First-principles data

beryllium selenide [P4_2/mnm, #136], -1% strain applied along the [001] axis; PBEsol; min. optical phonon freq. at Γ (imag. as negative): 37.19 cm⁻¹; average lattice thermal conductivity at 300 K: 39.66 W/(m K); lattice contribution to the thermal conductivity normal to the c axis at 300 K: 32.31 W/(m K); κL,c(300 K): 54.38 W/(m K); average κL at 300 K (isotopically pure): 51.66 W/(m K)
GdCuOSe [P4/nmm, #129], +0.75% strain applied along the [100] axis; HSE06; min. optical phonon freq. at Γ (imag. as negative): 52.35 cm⁻¹
NbPd [P4/nmm, #129]; LDA; min. optical phonon freq. at Γ (imag. as negative): 137.3 cm⁻¹
CrNi5 [Cmmm, #65], at the lattice parameters of WNi5; PBEsol; min. optical phonon freq. at Γ (imag. as negative): 166.9 cm⁻¹